When Ba$_{2}$NiIrO$_{6}$ (space group C2/m) is calculated with r2SCAN+U, the net spin moment is 0.00 μB per atom.